Simulation summary

crystal  symmetry  case  functional  remark  result
rhombohedral In6AlN7  R3m  -  PET-OMat-S (machine-learned potential)  -  polycrystalline shear modulus in the Voigt-Reuss-Hill approximation 58.77 GPa; Hill-averaged Young's modulus 152.6 GPa; second-order elastic constant C11 215.3 GPa; second-order elastic constant C12 85.29 GPa; second-order elastic constant C13 70.10 GPa; second-order elastic constant C33 253.2 GPa
cubic NbCoCuIn  F-43m  -  MACE-MPA-0 (machine-learned potential)  -  polycrystalline shear modulus in the Voigt-Reuss-Hill approximation 54.75 GPa; Hill-averaged Young's modulus 148.5 GPa; second-order elastic constant C11 211.5 GPa; second-order elastic constant C12 151.9 GPa; second-order elastic constant C44 82.23 GPa; Hill-averaged Poisson ratio 0.356
hexagonal Ti4AlC2O  P-6m2  in the unit cell of Ti4GaC2O  MACE-MPA-0 (machine-learned potential)  -  polycrystalline shear modulus in the Voigt-Reuss-Hill approximation 89.11 GPa; Hill-averaged Young's modulus 224.0 GPa; second-order elastic constant C11 293.9 GPa; second-order elastic constant C12 90.41 GPa; second-order elastic constant C13 80.47 GPa; second-order elastic constant C33 292.1 GPa
KGaAsH  P3m1  -  PET-OMAD-S (machine-learned potential)  -  polycrystalline shear modulus in the Voigt-Reuss-Hill approximation 26.54 GPa; Hill-averaged Young's modulus 62.80 GPa; second-order elastic constant C11 86.83 GPa; second-order elastic constant C12 22.68 GPa; second-order elastic constant C13 11.83 GPa; second-order elastic constant C33 47.08 GPa
rhombohedral CdZn3Se2Te2  R3m  -  Stillinger-Weber (force field)  -  polycrystalline shear modulus in the Voigt-Reuss-Hill approximation 28.16 GPa; Hill-averaged Young's modulus 73.91 GPa; second-order elastic constant C11 106.5 GPa; second-order elastic constant C12 49.00 GPa; second-order elastic constant C13 42.81 GPa; second-order elastic constant C33 108.8 GPa
hexagonal Lu3Sb2Te  P6_3/mmc  -  PET-MAD-S 1.6 (machine-learned potential)  -  polycrystalline shear modulus in the Voigt-Reuss-Hill approximation 42.21 GPa; Hill-averaged Young's modulus 104.5 GPa; second-order elastic constant C11 110.8 GPa; second-order elastic constant C12 38.46 GPa; second-order elastic constant C13 47.46 GPa; second-order elastic constant C33 109.6 GPa
rhombohedral ordered Cd0.2Zn0.8Te  R3m  -  Stillinger-Weber (force field)  -  polycrystalline shear modulus in the Voigt-Reuss-Hill approximation 20.39 GPa; Hill-averaged Young's modulus 53.88 GPa; second-order elastic constant C11 83.05 GPa; second-order elastic constant C12 37.82 GPa; second-order elastic constant C13 33.38 GPa; second-order elastic constant C33 77.48 GPa
triclinic BaSrB2Se5  P1  -  MACE-MPA-0 (machine-learned potential)  -  polycrystalline shear modulus in the Voigt-Reuss-Hill approximation 7.77 GPa; Hill-averaged Young's modulus 20.34 GPa; Hill-averaged Poisson ratio 0.310; longitudinal sound velocity vl (polycrystalline) 2.704 km s⁻¹; transverse wave speed cT in a polycrystalline solid 1.420 km s⁻¹; ΘD (elastic) 150.9 K
cubic YRhPdZn  F-43m  -  SevenNet-0 (machine-learned potential)  -  polycrystalline shear modulus in the Voigt-Reuss-Hill approximation 4.92 GPa; Hill-averaged Young's modulus 14.55 GPa; second-order elastic constant C11 117.9 GPa; second-order elastic constant C12 113.9 GPa; second-order elastic constant C44 8.89 GPa; Hill-averaged Poisson ratio 0.479
tetragonal LaCoP  I4_1md  -  PET-OMat-S (machine-learned potential)  -  polycrystalline shear modulus in the Voigt-Reuss-Hill approximation 40.90 GPa; Hill-averaged Young's modulus 108.4 GPa; second-order elastic constant C11 149.1 GPa; second-order elastic constant C12 81.43 GPa; second-order elastic constant C13 78.37 GPa; second-order elastic constant C33 157.8 GPa
tetragonal In2SbBi  I-42d  -  r²SCAN  -  polycrystalline shear modulus in the Voigt-Reuss-Hill approximation 19.58 GPa; Hill-averaged Young's modulus 50.42 GPa; second-order elastic constant C11 56.83 GPa; second-order elastic constant C12 30.82 GPa; second-order elastic constant C13 30.96 GPa; second-order elastic constant C33 56.67 GPa
monoclinic Bi4SOSe2Cl4  Cm  -  MACE-MPA-0+D3(BJ) (machine-learned potential)  doubtful: it relaxed to a cell whose proportions differ from the given one's by over 8%  polycrystalline shear modulus in the Voigt-Reuss-Hill approximation 10.14 GPa; Hill-averaged Young's modulus 26.97 GPa; highest Γ-point phonon frequency of the simulation cell 426.5 1/cm; mixing enthalpy with respect to P3m1 Bi2SSeCl2 and P3m1 Bi2OSeCl2 7.619 meV atom⁻¹; Hill-averaged Poisson ratio 0.330